TlAuTe₃ [P2₁/m] by r2SCAN+rVV10 -> unit-cell volume (10 atoms) 317.9 Å³, volume per atom 31.79 Å³
KAgCrO₄ [P6₃] by r2SCAN+rVV10 -> unit cell volume (14 atoms) 231.6 Å³
CsSc3Ru2Sn [I4/mmm] by DFT (r2SCAN) -> unit cell volume 702.8 Å³, number of formula units Z 4
Pt3BrCl5 [P1] by r2SCAN+rVV10 -> unit cell volume 208.7 Å³, number of formula units Z 1, volume per atom 23.19 Å³
Cd7Se3Te4 [R3m] by bond-order (force field) -> unit-cell volume (hexagonal axes, 42 atoms) 1307 Å³, volume per atom 31.11 Å³
BaSb [P-6m2] by PET-OMAD-S (machine-learned potential) -> cell volume (4 atoms) 165.4 Å³
In₃CuO [P4/mbm] by DFT (r2SCAN) -> cell volume V (Z = 2) 194.1 Å³
NaLi3B2F10 [C2/m] by PET-OMat-S (machine-learned potential) -> volume of the unit cell (32 atoms) 364.1 Å³
TaCoAl [Cmmm] by EAM (force field) (remark: doubtful: it relaxed to a cell whose proportions differ from the given one's by over 8%) -> cell volume V 177.5 Å³, number of atoms in the cell 12, volume per atom 14.79 Å³
PbHgSTe [I4̄m2] by SevenNet-l3i5 (machine-learned potential) -> cell volume V 458.6 Å³, number of formula units Z 4, volume per atom 28.66 Å³
LiBiSe₂ [R3m] by MACE-MPA-0 (machine-learned potential) (remark: doubtful: it relaxed to a cell whose proportions differ from the given one's by over 8%) -> cell volume V (hexagonal axes) 381.7 Å³, number of atoms in the cell 12, volume per atom 31.81 Å³
Ti₂Nb₃Mo₄ [I4/mmm] by DFT (r2SCAN) -> cell volume 295.4 Å³, number of atoms in the cell 18
ordered Sc₀.₇₅In₀.₂₅N [C2/c] by DFT (PBEsol) -> cell volume V 369.4 Å³, number of atoms in the cell 32, volume per atom 11.54 Å³
Sr₂SbNbO₆ [Pmm2] by DFT (r2SCAN) -> unit cell volume 169.3 Å³, number of atoms in the cell 10
Ir2MgGa [Fm-3m] by WC -> volume of the unit cell 224.2 Å³, number of formula units Z 4
CsCl-type VMn by DFT (r2SCAN) -> volume of the conventional unit cell 23.30 Å³, number of formula units Z 1, volume per atom 11.65 Å³